* B2CoMnSc (I-4m2, No. 119): DFT-r2SCAN optical dielectric constant (real part, 633 nm) 0.61, Im(ε) at 633 nm 24
* GaHf3N2 (P63/mmc): DFT-r2SCAN optical dielectric constant (real part, 633 nm) -2.8, Im(ε) at 633 nm 27
* Ag3Au3Sn2 (C2/m, No. 12): DFT-r2SCAN optical dielectric constant (real part, 633 nm) -14, Im(ε) at 633 nm 20
* Ba2Cu3Ge5 (Ibam, No. 72): DFT-r2SCAN optical dielectric constant (real part, 633 nm) -0.69, Im(ε) at 633 nm 17
* InSc2Se (R3m, No. 160): DFT-r2SCAN optical dielectric constant (real part, 633 nm) -1.2, Im(ε) at 633 nm 15
* Ca5Pt2Sn5 (C2/m, No. 12): DFT-r2SCAN optical dielectric constant (real part, 633 nm) 2.5, Im(ε) at 633 nm 10
* Ag3La2ScSn4 (P-4m2, No. 115): DFT-r2SCAN optical dielectric constant (real part, 633 nm) 3.4, Im(ε) at 633 nm 23
* Pt2Si3Y3 (Cmcm, No. 63): DFT-r2SCAN optical dielectric constant (real part, 633 nm) 2.4, Im(ε) at 633 nm 18
* S3Y4 (R-3m, No. 166): r2SCAN+rVV10 optical dielectric constant (real part, 633 nm) -9.5, Im(ε) at 633 nm 8.6
* CuInPtZr (F-43m, No. 216): DFT-r2SCAN optical dielectric constant (real part, 633 nm) 0.53, Im(ε) at 633 nm 16
* Au2LaY3 (Pmc21, No. 26): DFT-r2SCAN optical dielectric constant (real part, 633 nm) -3.9, Im(ε) at 633 nm 18
* AgNi4Pt5 (P4/mmm, No. 123): DFT-r2SCAN optical dielectric constant (real part, 633 nm) -14, Im(ε) at 633 nm 21